Computed values

When the copper scandium tin sulfide CuScSn$_2$S$_5$ (space group Cmc2$_1$) is calculated with hybrid DFT (HSE06), the calculated direct band gap is 1.15 eV, the calculated band-gap energy (incl. SOC) is 0.99 eV and the calculated minimum direct band gap with spin-orbit coupling is 1.15 eV. We ran DFT (r2SCAN) on KSrPO$_4$ (potassium strontium phosphate) (space group Pnma) and found that its electron effective mass along b is 0.46 m_e, its electron effective mass along c is 0.49 m_e and its electron effective mass along the a axis is 0.50 m_e. When the indium gallium molybdenum oxide InGa$_2$MoO$_6$ (space group C2/c) (at 300 K) is calculated with r2SCAN+U, the median MFP of heat-carrying phonons is 170 nm, the median group velocity of heat-carrying phonons is 3.1 km/s and the median lifetime of heat-carrying phonons is 43 ps. When a neutral Cu vacancy in CuAuSn (space group I4/mmm) (Cu-rich) is calculated with DFT (r2SCAN), the formation energy is 0.02 eV. We ran r2SCAN+U and HSE06 on Mn3Ta2O8 (space group I41/a) and found that its optical dielectric constant is 4.44, its ionic part of the relative permittivity is 61.1, its refractive index n is 2.11, its optical birefringence is 0.021, its R (below E$_g$) is 0.127 and its electronic contribution to the polarizability is 19.9 Å³ per formula unit. When the cesium rubidium plutonium oxide Cs$_2$Rb$_2$PuO$_6$ (space group C2/m) is calculated with DFT (r2SCAN), the energy above the convex hull is 106 meV/atom, the cohesive energy is 4.06 eV per atom, the density ρ is 5.03 g/cm³ and the E$_{form}$ (SOC) is -2.030 eV per atom. When CaRh2O6 (space group P-31m) is calculated with DFT (r2SCAN), the electron DOS effective mass is 6.6 m_e, the conduction band effective density of states N$_c$ at room temperature is 4.3e+20 cm^-3, the energy separation to the next conduction band of the same spin is 0.00 eV, the hole mass is 2.2 m_e, the hole density-of-states effective mass is 4.7 m_e and the 300 K effective density of valence-band states N$_V$ is 2.6e+20 cm^-3. We ran r2SCAN + SOC on intermetallic LaNi$_4$Pt (space group Cmmm) and found that its platinum orbital moment m$_{orb}$ for S ∥ a is 0.047 μB and its orbital contribution to the Pt magnetic moment with spins oriented along the c axis is 0.035 μB.